Computed values

Zr2SnN in P63/mmc / PBEsol / calculated density: 7.76 g/cm3 / energy relative to competing phases: 15 meV atom⁻¹ / DOS at EF: 0.41 per eV per atom
K16BiV15O48 in Pm / r2SCAN / calculated density: 3.10 g/cm3 / energy relative to competing phases: 25 meV atom⁻¹ / E_coh per atom: 5.23 eV atom⁻¹
V5O12 in C2 / r2SCAN+U / calculated density: 3.79 g/cm3
NiPtCuIn in F-43m / r2SCAN (remark: elastically unstable) / calculated density: 12.5 g/cm3
CaYSe2 in Fd-3m / r2SCAN / calculated density: 4.804 g/cm3 / mean distance to the closest neighbouring atom: 2.908 angstrom / a: 11.66 angstrom
LaCo2As2 in P4/nmm / r2SCAN / calculated density: 8.09 g/cm3
La2LuYTi4O10S4 in Amm2 / r2SCAN / calculated density: 5.00 g/cm3 / energy relative to competing phases: 17 meV atom⁻¹ / E_coh per atom: 6.59 eV atom⁻¹
Er2TeSe in R-3m / r2SCAN+rVV10 / calculated density: 8.93 g/cm3 / energy relative to competing phases: 33 meV atom⁻¹ / DOS at EF: 0.34 per eV per atom
amorphous Fe83P10C7 / r2SCAN (remark: a learned potential made the glass) / mass density (ρ): 7.259 g/cm3 / mean coordination number ⟨r⟩: 12.07 / mean bond length: 2.539 angstrom / formation energy: 0.049 eV atom⁻¹
SnVAsO6 in P312 / r2SCAN (remark: not the ground state) / calculated density: 6.042 g/cm3 / mean distance to the closest neighbouring atom: 1.889 angstrom / a: 4.955 angstrom / lattice parameter c: 4.402 angstrom / average distance from the Sn site to its 6 nearest neighbors: 2.097 angstrom
Ti3PtC in R-3c / r2SCAN / calculated density: 8.22 g/cm3 / energy relative to competing phases: -33 meV atom⁻¹ / E_coh per atom: 6.41 eV atom⁻¹ / DOS at EF: 0.30 per eV per atom
a-Sb0.4Te0.26Se0.34 / r2SCAN+rVV10 (remark: a learned potential made the glass) / mass density (ρ): 5.494 g/cm3 / tensile modulus: 18.919 GPa / mean coordination number ⟨r⟩: 2.612 / mean bond length: 2.756 angstrom / formation energy: -0.110 eV atom⁻¹
NdRh6Sb4 in P-6m2 / r2SCAN+rVV10 / calculated density: 10.42 g/cm3 / energy relative to competing phases: -14 meV atom⁻¹ / DOS at EF: 0.52 per eV per atom
Mo7Ni in Im-3m / PBEsol / calculated density: 10.26 g/cm3 / mean distance to the closest neighbouring atom: 2.678 angstrom / a: 6.184 angstrom / average distance from the Mo site to its 8 nearest neighbors: 2.678 angstrom
GaAlO2 in R-3m / r2SCAN / calculated density: 5.19 g/cm3 / energy relative to competing phases: 97 meV atom⁻¹ / E_coh per atom: 5.44 eV atom⁻¹ / DOS at EF: 0.01 per eV per atom
HfOS in P213 / r2SCAN / calculated density: 8.21 g/cm3 / energy relative to competing phases: -4 meV atom⁻¹ / E_coh per atom: 6.86 eV atom⁻¹
Tl2PuCl6 in P-3m1 / PBEsol / calculated density: 5.602 g/cm3 / mean distance to the closest neighbouring atom: 2.717 angstrom / a: 7.163 angstrom / lattice parameter c: 5.773 angstrom / average distance from the Tl site to its 12 nearest neighbors: 3.551 angstrom
Mg2ZrAu in P3 / r2SCAN / calculated density: 6.90 g/cm3 / energy relative to competing phases: 38 meV atom⁻¹ / E_coh per atom: 3.51 eV atom⁻¹ / DOS at EF: 0.54 per eV per atom
MnTlAl2 in I4/mmm / r2SCAN (remark: not the ground state) / calculated density: 7.235 g/cm3 / mean distance to the closest neighbouring atom: 2.872 angstrom / a: 4.062 angstrom / lattice parameter c: 8.714 angstrom / average distance from the Tl site to its 12 nearest neighbors: 2.943 angstrom
LaPu2N4 in Cmc21 / r2SCAN / calculated density: 10.5 g/cm3
amorphous Si39Mg28La17Al16 oxide / a learned potential / mass density (ρ): 3.445 g/cm3 / number density (ρN): 75.109 atoms/nm³ / mean cation coordination number: 4.818
a-Ge0.06As0.22Te0.72 / r2SCAN+rVV10 (remark: a learned potential made the glass) / mass density (ρ): 5.446 g/cm3 / tensile modulus: 17.874 GPa / mean coordination number ⟨r⟩: 2.453 / mean bond length: 2.700 angstrom / formation energy: 0.112 eV atom⁻¹
Ru3Ge7 in Im-3m / r2SCAN / calculated density: 8.25 g/cm3 / energy relative to competing phases: 88 meV atom⁻¹ / E_coh per atom: 4.76 eV atom⁻¹ / DOS at EF: 0.42 per eV per atom
Mg4Zr12C3N13 in R-3m / r2SCAN / calculated density: 6.15 g/cm3 / energy relative to competing phases: 1 meV atom⁻¹ / E_coh per atom: 6.65 eV atom⁻¹ / DOS at EF: 0.14 per eV per atom